HSE06 with spin–orbit coupling run on In2BP3O12 (P6_3/m), p-type conduction (remark: The holes are so heavy that they may hop rather than move in bands, which the calculation assumes) finished: largest ratio of power factor to scattering time at 300 K = 6.5 ×10¹⁰ W/(m K² s), largest ratio of power factor to scattering time at 600 K = 7.1 ×10¹⁰ W/(m K² s), largest ratio of power factor to scattering time at 900 K = 7.0 ×10¹⁰ W/(m K² s)
r²SCAN run on NaSi17 (Fd-3m) finished: number of 3p electrons per silicon atom in filled states = 2.8, occupied Si 3p band centre relative to EF = -4.14 eV
r²SCAN run on Sc3Ni11Si4 (P63/mmc) finished: plasma frequency = 1.96 eV, RMS Fermi velocity = 1.51 ×10⁵ m/s, resistivity–mean free path product (ρλ) = 21.4 ×10⁻¹⁶ Ω m², plasma frequency along the direction where it is lowest = 1.74 eV, max. plasma freq. = 2.34 eV, electrical resistivity times electron mean free path (ρ·λ) for transport along the best axis = 16.0 ×10⁻¹⁶ Ω m²
r2SCAN+rVV10 with HSE06 band edges run on tetragonal Nd2O2Te(103) on top of cubic GaAs(110) (remark: 4f levels left out) finished: hole barrier from Nd2O2Te into GaAs = -0.239 eV, electron barrier from GaAs into Nd2O2Te = 0.628 eV
r2SCAN with spin–orbit coupling run on TeSe2O6 (P21/c), holes finished: S (300 K, doping 1e+18 cm⁻³) = 521 uV/K, S (300 K, doping 1e+19 cm⁻³) = 325 uV/K, S (300 K, doping 1e+20 cm⁻³) = 150 uV/K, S (300 K, doping 1e+21 cm⁻³) = 34 uV/K
r2SCAN+rVV10 run on GeTaSe4 (C2/m) finished: bulk interlayer spacing = 6.03 angstrom, shortest interlayer contact distance d_min = 3.64 angstrom
GGA-PBEsol run on Ta2NbCN2 (Pm) finished: elastic-constant Debye temperature TD = 557.3 K
r2SCAN+rVV10 run on amorphous Si-Y-O-N (cation ratio Si:Y = 70:30, N/(N+O) = 0.31) (remark: a learned potential made the glass; this method failed its lab check; its conductivities tend to be low) finished: Allen–Feldman κ at 100 K = 0.401 W/m·K, Allen–Feldman κ at 150 K = 0.565 W/m·K, Allen–Feldman κ at 200 K = 0.682 W/m·K, Allen–Feldman κ at 250 K = 0.767 W/m·K, Allen–Feldman κ at 400 K = 0.919 W/m·K, Allen–Feldman κ at 500 K = 0.973 W/m·K
r²SCAN run on Sc5Ge2As (I4/mcm) finished: Ge magnetic moment = -0.03 μB, As magnetic moment = -0.05 μB
HSE run on Pt4AuNi5 (P4/mmm) finished: magnetic moment = 0.70 μB/atom
r2SCAN+rVV10 run on triarsenic acid(01-1) surface (P-1), terminated by half a plane of H, with H and O beneath, from the bulk band edges finished: surface ionisation energy = 7.78 eV
r2SCAN+rVV10 run on cubic CuI(110)/hexagonal MoSe2(0001) finished: interface separation energy = 0.209 J m-2, smallest cross-interface atomic separation = 3.73 angstrom, interface dipole Δ = -0.154 eV